{"formula": "Fe₄Co₃Mn", "sg": "Pmmm", "xc": "PBEsol+DMFT", "Sommerfeld constant [mJ/(mol K²)]": 73.088}